Calculations on C$_{6}$H$_{4}$BrCu$_{2}$N$_{5}$ (Cc) with r²SCAN+rVV10 yield a cell volume V of 805.0 Å³ and a number of atoms in the cell of 72.
With r2SCAN, we obtain for Cu$_{3}$AsS$_{4}$ (Pmm2) a cell volume V (Z = 1) of 146.6 Å³.
Calculations on Ca3Cu9Al2 (Immm) with r2SCAN yield a cell volume V (28 atoms) of 480.2 Å³ and a volume per atom of 17.15 Å³.
Calculations on Zr$_{2}$SiGeO$_{8}$ (I$\bar{4}$m2) with TPSS yield a cell volume V (24 atoms) of 279.2 Å³ and a volume per atom of 11.63 Å³.
Calculations on Ta2Nb3 (Fmmm) with PET-MAD-S 1.6 (machine-learned potential) yield a cell volume V of 364.3 Å³ and a number of formula units Z of 4.
With optB88-vdW, we obtain for TaZrC (P2$_{1}$/m) a cell volume V of 92.10 Å³, a number of atoms in the cell of 6 and a volume per atom of 15.35 Å³.
Calculations on HgCuPu (P4/mmm) with r2SCAN yield a cell volume V (6 atoms) of 123.3 Å³.
Calculations on Mg$_{3}$CdS$_{3}$Se (Pmm2) with WC yield a cell volume V of 194.3 Å³ and a number of formula units Z of 1.